Simulation summary

Crystal & Symmetry & Functional & Result \\
\hline
Rb(O2)2 & Cmce & DFT (r2SCAN) & magnitude of e²qQ/h at the O site 11.7 MHz; highest NQR transition frequency for O 3.25 MHz \\
Mo3KS3 & P6_3/m & DFT (r2SCAN) & magnitude of e²qQ/h at the Mo site 3.60 MHz; highest NQR transition frequency for Mo 0.985 MHz; main component V_zz of the EFG tensor at S -2.86 ×10²¹ V/m²; magnitude of e²qQ/h at the S site 4.79 MHz; highest NQR transition frequency for S 2.40 MHz \\
PdCo3Sb12 & R-3 & DFT (r2SCAN) & magnitude of e²qQ/h at the Pd site 31.7 MHz; highest NQR transition frequency for Pd 9.50 MHz \\
K2NaMnF6 & I4/mmm & r²SCAN+U & magnitude of e²qQ/h at the Na site 1.54 MHz; highest NQR transition frequency for Na 0.771 MHz; main component V_zz of the EFG tensor at Mn -9.13 ×10²¹ V/m²; Mn-site field-gradient asymmetry parameter 0.00; magnitude of e²qQ/h at the Mn site 72.8 MHz; highest NQR transition frequency for Mn 21.8 MHz \\
BiY4As2 & Cmcm & r²SCAN+rVV10 & magnitude of e²qQ/h at the As site 12.8 MHz; highest NQR transition frequency for As 6.42 MHz \\
Ru2ThB2 & Fddd & DFT (r2SCAN) & magnitude of e²qQ/h at the Ru site 131 MHz; highest NQR transition frequency for Ru 38.8 MHz; main component V_zz of the EFG tensor at B -1.02 ×10²¹ V/m²; B-site field-gradient asymmetry parameter 0.84; magnitude of e²qQ/h at the B site 0.998 MHz; highest NQR transition frequency for B 0.554 MHz \\
RhLiK2Br6 & P-3m1 & r²SCAN+rVV10 & magnitude of e²qQ/h at the Li site 0.020 MHz; highest NQR transition frequency for Li 0.010 MHz; main component V_zz of the EFG tensor at Rh 0.75 ×10²¹ V/m²; Rh-site field-gradient asymmetry parameter 0.00; main component V_zz of the EFG tensor at Br 37.1 ×10²¹ V/m²; Br-site field-gradient asymmetry parameter 0.09 \\
ordered Hf0.5Ti0.5Ta7 & Cmmm & DFT (r2SCAN) & magnitude of e²qQ/h at the Ti site 6.08 MHz; highest NQR transition frequency for Ti 1.30 MHz \\